SrGeF in R-3m by GGA-PBEsol -> min. optical phonon freq. at Γ (imag. as negative) 89.46 cm⁻¹